Calculated properties

r2SCAN, Reuss's bound at 300 K gives LuScO2 (No. 166) a BR (300 K, r2SCAN) of 123.3 GPa.